Calculated properties

NiC2O4 [#14], T = 600 K / r2SCAN+U / median speed (heat carriers along the best direction) 3.3 km/s / median lifetime (heat carriers along the best direction) 1.8 ps
MoCaN3 [#12], T = 300 K / r2SCAN meta-GGA / median speed (heat carriers along the worst direction) 2.3 km/s / median lifetime (heat carriers along the worst direction) 8.6 ps
VSb2Se4 [C2/m], at 300 K / r2SCAN+rVV10 / median speed (heat carriers along the best direction) 1.5 km/s / median lifetime (heat carriers along the best direction) 9.4 ps
Al2SrSe2S2 [#66], T = 600 K / r2SCAN+rVV10 / median speed (heat carriers along the worst direction) 1.8 km/s / median lifetime (heat carriers along the worst direction) 6.2 ps
AlBiSr2Se5 [#36], T = 300 K / r2SCAN+rVV10 / median speed (heat carriers along the best direction) 1.3 km/s / median lifetime (heat carriers along the best direction) 6.7 ps
SmKS2 [#166], T = 300 K / r2SCAN+rVV10 / median speed (heat carriers along the best direction) 1.8 km/s / median lifetime (heat carriers along the best direction) 9.4 ps
TiS2O6 [#14], T = 300 K / r2SCAN+U / median speed (heat carriers along the worst direction) 1.3 km/s
LiZn(CO3)(OH) [#31], T = 300 K / r2SCAN meta-GGA / median speed (heat carriers) 2.7 km/s
Nb2MnS6 [#12], T = 600 K / r2SCAN+rVV10 / median speed (heat carriers along the worst direction) 1.6 km/s / median lifetime (heat carriers along the worst direction) 32 ps
ZrS2 [R-3m], at 300 K / r2SCAN+rVV10 / median speed (heat carriers along the best direction) 3.2 km/s / median lifetime (heat carriers along the best direction) 15 ps
PdCaSeO6 [#149], T = 300 K / r2SCAN meta-GGA / median speed (heat carriers along the best direction) 2.9 km/s / median lifetime (heat carriers along the best direction) 12 ps
SrBa2B6O12 [#167], T = 300 K / r2SCAN meta-GGA / median speed (heat carriers) 2.6 km/s